Task: estimate the SevenNet-l3i5 (machine-learned potential) result for Zr<sub>3</sub>NbIn<sub>2</sub>C<sub>2</sub> (space group P3m1).
Answer: volume of the conventional unit cell 143.8 Å³ and number of atoms in the cell 8

Task: estimate the PBEsol result for Pd<sub>5</sub>Ag<sub>4</sub> (space group I4/m).
Answer: cell volume (Z = 2) 278.5 Å³

Q: What does HSE06 give for CsKSn<sub>2</sub>O<sub>3</sub> (space group R-3m)?
A: The volume of the unit cell (hexagonal axes) is 505.5 Å³ and the number of formula units Z is 3.

Task: estimate the HSE06 result for Ba<sub>3</sub>MoO<sub>6</sub> (space group C2/m).
Answer: volume of the conventional unit cell (20 atoms) 334.7 Å³

Task: estimate the r2SCAN result for Ag<sub>2</sub>Al<sub>3</sub> (space group P-1).
Answer: unit-cell volume (Z = 2) 164.2 Å³

Task: estimate the r2SCAN result for Pm(SeO<sub>3</sub>)Cl (space group Pnma).
Answer: unit cell volume 478.6 Å³ and number of formula units Z 4

Task: estimate the r²SCAN+rVV10 result for CsHgPuTe<sub>3</sub> (space group P2<sub>1</sub>/m).
Answer: conventional cell volume 467.5 Å³ and number of atoms in the cell 12

Task: estimate the rVV10 result for CdZnS<sub>2</sub> (space group P-6m2).
Answer: unit-cell volume 203.9 Å³ and number of formula units Z 2